Simulation summary

formula & space group & case & functional & remark & E$_{f}$ [eV atom⁻¹] & experimental value \\
\hline
strontium metavanadate & No. 15 & - & GGA-PBEsol & - & -2.66 & - \\
Ta$_{2}$BS & No. 194 & - & r²SCAN & - & -0.95 & - \\
PdAlO$_{2}$ & No. 166 & - & r²SCAN & - & -2.23 & - \\
V3N & P-6m2 & - & DFT-LDA & doubtful: it includes the strain energy of another functional's geometry & -0.62 & - \\
Th2S3 & Pnma & - & r²SCAN & - & -2.23 & formation enthalpy -262 kcal/mol, or -2.272 eV/atom (298 K) \\
Sr$_{2}$NiCu & No. 194 & - & HSE & - & -0.04 & - \\
HgCN2 & R-3m & - & PET-MAD-S 1.6 (machine-learned potential) & - & 0.41 & HgCN2 (phase not stated): formation enthalpy 0.715 eV/atom (298 K) \\
Ca$_{2}$AuMg & No. 123 & - & r2SCAN+SOC & - & -0.39 & - \\
LaZr3Al8 & P3m1 & - & PET-OMat-S (machine-learned potential) & - & -0.47 & - \\
Cs$_{2}$ThSe$_{3}$ & No. 12 & - & r2SCAN+rVV10 & - & -1.82 & - \\
Mg$_{4}$Te$_{3}$Se & No. 215 & - & GGA-PBEsol & - & -0.91 & - \\
ScNi$_{3}$As$_{2}$ & No. 12 & - & r²SCAN & - & -0.68 & - \\
RuCuZn & No. 129 & - & HSE & - & -0.09 & - \\
BeSi$_{2}$O$_{5}$ & No. 2 & - & r2SCAN+rVV10 & - & -3.01 & - \\
L-SbOF & Pnma & - & r2SCAN+D4 & - & -1.93 & - \\
K$_{3}$MnCl$_{6}$ & No. 14 & - & r2SCAN+U+rVV10 & - & -1.86 & - \\
Sc$_{5}$Ru$_{3}$ & No. 193 & - & r²SCAN & - & -0.45 & - \\
CeSCl & No. 14 & - & r2SCAN+rVV10 & - & -2.56 & - \\
MgZn$_{3}$Se$_{4}$ & No. 8 & Cm-ordered, unlike-pair fraction 46% & PET-OMAD-S (machine-learned potential) & - & -0.80 & - \\
sellaite (magnesium fluoride) & - & - & HSE06+D3 & - & -3.73 & formation enthalpy -1123.4 kJ/mol (298 K) \\
AgSb$_{2}$Te$_{3}$ & No. 71 & - & r2SCAN+rVV10 & - & -0.05 & - \\
Bi$_{2}$O$_{2}$(SO$_{4}$) & No. 15 & - & r²SCAN & - & -1.48 & - \\
Ni3Sn-type Ti$_{3}$In & - & - & r²SCAN & - & -0.18 & - \\
Rh$_{3}$Zn$_{2}$Ga & No. 123 & - & r²SCAN & - & -0.59 & - \\
Sr$_{8}$Pd$_{3}$In$_{4}$N$_{5}$ & No. 71 & - & r²SCAN & - & -0.63 & - \\
Mn$_{9}$Te$_{8}$ & No. 1 & - & r2SCAN+rVV10 & - & -0.41 & - \\
Au$_{3}$SbSeTe$_{3}$ & No. 160 & - & r²SCAN & - & 0.06 & - \\
Mg$_{2}$HgSSe$_{2}$ & No. 156 & - & SevenNet-0 (machine-learned potential) & - & -0.91 & - \\
chalcopyrite zinc tin antimonide & - & - & r2SCAN0 & - & -0.17 & - \\
rock-salt PbTe & Fm-3m & - & r2SCAN+rVV10, corrected for spin-orbit coupling & - & -0.39 & formation enthalpy -70.7 kJ/mol, or -0.366 eV/atom (298 K) \\
RbInP$_{2}$Se$_{7}$ & No. 5 & - & r2SCAN+rVV10 & - & -0.48 & - \\
LaCu3Cr4O12 & Im-3 & - & r2SCAN+U & - & -2.02 & - \\